Computed values

PBEsol run on SnGaSrH (P3m1), biaxial ε_∥ = +1.6%, (0001) plane finished: elastic constant C33 = 50.12 GPa, elastic constant C44 = 31.28 GPa, energy relative to the unstrained cell = 4.169 meV/atom, Poisson's ratio (Hill average) = 0.180, longitudinal speed of sound in a polycrystal = 3.933 km/s, transverse speed of sound in a polycrystal = 2.457 km/s
r2SCAN run on IrNi5TaSi (P4/mmm) finished: density = 12.24 g/cm³, energy above competing phases = 48 meV/atom, cohesive energy = 5.80 eV/atom, states at Fermi level = 0.47 per eV per atom
r2SCAN run on PdRuHfSi2 (I-4m2) finished: lowest optical phonon at the zone centre (negative if imaginary) = 91.58 cm⁻¹
r2SCAN run on W2TaCu (P4mm) finished: calculated band gap = 0.00 eV
r2SCAN run on CuBe2AlB2 (P-4m2) finished: phonon-limited resistivity at 300 K = 7.9 μΩ cm
r2SCAN+U run on WCoMg2O6 (R3) finished: density = 6.09 g/cm³, energy above competing phases = 31 meV/atom
PBEsol run on WMoIrCoCu4 (Amm2), +1% biaxial strain in the (001) plane finished: calculated band gap = 0.00 eV
PBEsol+DMFT at 600 K with a fixed double counting run on FeBe3 (R-3m), double counting: fixed, kelvin: 600 finished: magnetic ions' share of the states at the poorer edge of the gap by DMFT, taken as 0 if there is no gap or a wide band sets it = 0.0 %
PBE run on Rh2RbAs2 (I4/mmm) finished: net magnetic moment = 0.00 μB/atom
r2SCAN+rVV10 run on GaGe2As (R3m) finished: density = 5.32 g/cm³, energy above competing phases = 39 meV/atom, cohesive energy = 3.73 eV/atom
r2SCAN+rVV10 run on Ga7Ni3(110) surface (Im-3m), spin-paired calculation finished: surface energy = 1.53 J/m2
r2SCAN+U+rVV10 run on Sr4MgCrO10C2 (C2) finished: calculated band gap = 2.68 eV
r2SCAN+rVV10 run on AlRbS2 (I-42d) finished: density = 2.83 g/cm³, energy above competing phases = 68 meV/atom, cohesive energy = 4.15 eV/atom
r2SCAN run on Mg6SbPN2 (I-42m) finished: density = 3.52 g/cm³, energy above competing phases = 24 meV/atom, cohesive energy = 3.38 eV/atom
r2SCAN+rVV10 run on NbLiN2 (P6_3/mmc) finished: calculated band gap = 0.85 eV
r2SCAN+rVV10 run on In2SrAs2 (P6_3/mmc) finished: density = 5.52 g/cm³, energy above competing phases = -61 meV/atom, cohesive energy = 3.47 eV/atom